Computed values

Within r2SCAN, La$_{2}$Mg$_{2}$In$_{3}$ intermetallic (space group Cmcm) is found to have a mean Bader basin volume V$_{Bader}$ of La of 27.0 Å^3, a mean Bader basin volume V$_{Bader}$ of Mg of 8.9 Å^3 and a mean Bader basin volume V$_{Bader}$ of In of 41.6 Å^3.